Simulation summary

Calculations on C18H12Cl2MnN6 (P-1, No. 2) with r2SCAN+rVV10 yield an E above hull of 221 meV atom⁻¹, a cohesive energy of 5.26 eV per atom and a mass density of 1.69 g/cm^3.